DFT results

hexagonal Fe2BP3O12 in P6_3/m, #176, at 300 K | r2SCAN+U | lattice thermal conductivity (k_L) 5.9 W/m·K | lattice thermal conductivity κ_pure of isotopically pure material 5.9 W/m·K | polycrystalline lattice thermal conductivity (100 nm grain size) 3.4 W/m·K | thermal diffusivity due to phonons 2.6 mm²/s | heat capacity at constant volume (C_v) 2.22 MJ/(m³ K) | heat-capacity-weighted anharmonic linewidth-to-frequency ratio in percent 2.1
rhombohedral NaSr3Be3(BO3)3F4 in R3m, #160, at 300 K | r2SCAN meta-GGA | lattice thermal conductivity (k_L) 1.5 W/m·K | lattice thermal conductivity κ_pure of isotopically pure material 1.6 W/m·K | polycrystalline lattice thermal conductivity (100 nm grain size) 1.4 W/m·K | thermal diffusivity due to phonons 0.65 mm²/s | heat capacity at constant volume (C_v) 2.36 MJ/(m³ K) | heat-capacity-weighted anharmonic linewidth-to-frequency ratio in percent 4.0
rhombohedral Sr3Ca5Te8 in R-3m, #166, at 300 K | r2SCAN+rVV10 | lattice thermal conductivity (k_L) 5.8 W/m·K | lattice thermal conductivity κ_pure of isotopically pure material 5.9 W/m·K | polycrystalline lattice thermal conductivity (100 nm grain size) 3.7 W/m·K | thermal diffusivity due to phonons 4.8 mm²/s | heat capacity at constant volume (C_v) 1.19 MJ/(m³ K) | heat-capacity-weighted anharmonic linewidth-to-frequency ratio in percent 1.3
CeVO4 in I41/amd, at 600 K | r2SCAN+U | lattice thermal conductivity κ_L in the a direction 3.5 W/m·K | lattice thermal conductivity κ_l in the b direction 3.5 W/m·K | κ_L,c 5.0 W/m·K